Task: estimate the r2SCAN+rVV10 result for ordered CuSn₁.₅Si₀.₅N₂ in P2₁, no. 4.
Answer: unit cell volume (80 atoms) 1434 Å³

Task: estimate the r2SCAN+rVV10 result for Ga₄Bi₃As (gallium bismuth arsenide) in I4̄2m, no. 121.
Answer: unit cell volume 464.0 Å³ and number of formula units Z 2

Q: What does DFT-r2SCAN give for ordered Ta₀.₅Nb₀.₅ in P2₁/m, no. 11?
A: The unit cell volume is 72.16 Å³, the number of atoms in the cell is 4 and the volume per atom is 18.04 Å³.

Q: What does DFT-r2SCAN give for CuZr₄Se₈ (copper zirconium selenide) in F4̄3m, no. 216?
A: The unit cell volume is 1286 Å³ and the number of formula units Z is 4.